Computed values

* Cs1 Nd1 S2 (space group P6_3/mmc, no. 194): r2SCAN+rVV10 and r2SCAN strongest infrared line 167 cm-1, strongest infrared line's intensity 1213 km/mol, total infrared intensity 1549 km/mol, highest polar longitudinal frequency 283 cm-1
* 8H-SiC (space group P6_3mc, no. 186): r2SCAN strongest infrared line 800 cm-1, strongest infrared line's intensity 1697 km/mol, total infrared intensity 2581 km/mol, highest polar longitudinal frequency 978 cm-1; vs experiment: SiC (phase not stated): zone-centre LO phonon = 970 cm⁻¹ (infrared lattice spectrum)
* Ag1 Hg1 I1 S1 (space group Pmma, no. 51): r2SCAN+rVV10 and r2SCAN strongest infrared line 326 cm-1, strongest infrared line's intensity 95.4 km/mol, total infrared intensity 399 km/mol, highest polar longitudinal frequency 344 cm-1
* Ca3 O4 Zn1 (space group Pmn2_1, no. 31): r2SCAN strongest infrared line 250 cm-1, strongest infrared line's intensity 1456 km/mol, total infrared intensity 4622 km/mol, highest polar longitudinal frequency 611 cm-1
* Ce1 Hf7 O16 (space group P1, no. 1): r2SCAN strongest infrared line 357 cm-1, strongest infrared line's intensity 3469 km/mol, total infrared intensity 25895 km/mol, highest polar longitudinal frequency 768 cm-1
* Ba1 O6 Ru2 (space group Pbam, no. 55): r2SCAN and HSE06 strongest infrared line 538 cm-1, strongest infrared line's intensity 7099 km/mol, total infrared intensity 24253 km/mol, highest polar longitudinal frequency 816 cm-1
* O6 P2 Sr1 (space group P2_1/c, no. 14): r2SCAN strongest infrared line 863 cm-1, strongest infrared line's intensity 1058 km/mol, total infrared intensity 5578 km/mol, highest polar longitudinal frequency 1355 cm-1
* Br4 I2 Pd1 Rb2 (space group I4/mmm, no. 139): r2SCAN+rVV10 and r2SCAN strongest infrared line 62 cm-1, strongest infrared line's intensity 634 km/mol, total infrared intensity 1080 km/mol, highest polar longitudinal frequency 263 cm-1
* F6 Ir1 La1 (space group Fm-3m, no. 225): r2SCAN strongest infrared line 494 cm-1, strongest infrared line's intensity 2638 km/mol, total infrared intensity 3013 km/mol, highest polar longitudinal frequency 606 cm-1
* delafossite AgRhO2 (space group R-3m): r2SCAN strongest infrared line 555 cm-1, strongest infrared line's intensity 1281 km/mol, total infrared intensity 1646 km/mol, highest polar longitudinal frequency 642 cm-1
* Se2 Tl1 Y1 (space group R-3m, no. 166): r2SCAN+rVV10 and r2SCAN strongest infrared line 150 cm-1, strongest infrared line's intensity 784 km/mol, total infrared intensity 1165 km/mol, highest polar longitudinal frequency 232 cm-1
* Mn2 Na14 O9 (space group P-3, no. 147): r2SCAN+U and HSE06 strongest infrared line 316 cm-1, strongest infrared line's intensity 1628 km/mol, total infrared intensity 7524 km/mol, highest polar longitudinal frequency 506 cm-1
* YbBr2 (space group Pbca): r2SCAN+rVV10 and r2SCAN strongest infrared line 109 cm-1, strongest infrared line's intensity 48.8 km/mol, total infrared intensity 217 km/mol, highest polar longitudinal frequency 169 cm-1
* Ga1 Li3 N2 (space group Ia-3, no. 206): r2SCAN strongest infrared line 464 cm-1, strongest infrared line's intensity 1583 km/mol, total infrared intensity 4099 km/mol, highest polar longitudinal frequency 765 cm-1
* Ba3 Sn2 (space group P4_32_12, no. 96): r2SCAN strongest infrared line 92 cm-1, strongest infrared line's intensity 180 km/mol, total infrared intensity 718 km/mol, highest polar longitudinal frequency 142 cm-1
* B3 Si1 (space group Imma, no. 74): r2SCAN strongest infrared line 911 cm-1, strongest infrared line's intensity 216 km/mol, total infrared intensity 644 km/mol, highest polar longitudinal frequency 1080 cm-1
* Ga2 Ge1 Te1 (space group I-42d, no. 122): r2SCAN+rVV10 and r2SCAN strongest infrared line 163 cm-1, strongest infrared line's intensity 124 km/mol, total infrared intensity 524 km/mol, highest polar longitudinal frequency 299 cm-1
* Cr1 Mn2 O9 Pb2 (space group P-1, no. 2): r2SCAN+U and HSE06 strongest infrared line 470 cm-1, strongest infrared line's intensity 1466 km/mol, total infrared intensity 12324 km/mol, highest polar longitudinal frequency 977 cm-1
* Mg3 O7 Ti2 (space group Cmc2_1, no. 36): r2SCAN strongest infrared line 170 cm-1, strongest infrared line's intensity 2443 km/mol, total infrared intensity 16138 km/mol, highest polar longitudinal frequency 797 cm-1
* Cs2SeCl6 (space group Fm-3m): r2SCAN+rVV10 and r2SCAN strongest infrared line 258 cm-1, strongest infrared line's intensity 1485 km/mol, total infrared intensity 1636 km/mol, highest polar longitudinal frequency 309 cm-1
* Cu1 Ir1 O6 Sr3 (space group C2/c, no. 15): r2SCAN and HSE06 strongest infrared line 493 cm-1, strongest infrared line's intensity 826 km/mol, total infrared intensity 6479 km/mol, highest polar longitudinal frequency 631 cm-1
* In3AsSe3 (space group Pmn21): r2SCAN+rVV10 and r2SCAN strongest infrared line 212 cm-1, strongest infrared line's intensity 195 km/mol, total infrared intensity 1291 km/mol, highest polar longitudinal frequency 251 cm-1
* S1 Sc2 Se2 (space group Immm, no. 71): r2SCAN strongest infrared line 200 cm-1, strongest infrared line's intensity 1139 km/mol, total infrared intensity 3863 km/mol, highest polar longitudinal frequency 369 cm-1
* ilmenite-type TiSnO3 (space group R-3): r2SCAN+rVV10 and r2SCAN strongest infrared line 261 cm-1, strongest infrared line's intensity 2615 km/mol, total infrared intensity 7701 km/mol, highest polar longitudinal frequency 741 cm-1